Simulation summary

Ru5VNb2B2 (P4/mbm) / PBE / unit-cell volume (Z = 2) 259.0 Å³
Sr2AgSb (R-3m) / rMS-RPBEl / volume of the unit cell (hexagonal axes) 388.2 Å³ / number of atoms in the cell 12